crystal & functional & remark & refractive index at 1550 nm \\
\hline
amorphous Ge47Sb14Te31Se8 & r2SCAN with HSE06's shift & a learned potential made the glass & 4.855 \\
non-crystalline Sb$_{58}$Te$_{20}$Se$_{22}$ & r2SCAN with HSE06's shift & a learned potential made the glass & 5.105 \\
non-crystalline Ge$_{30}$Te$_{54}$Se$_{16}$ & r2SCAN with HSE06's shift & a learned potential made the glass & 3.918 \\
amorphous Ge37As24Sb8Te31 & r2SCAN with HSE06's shift & a learned potential made the glass & 4.762 \\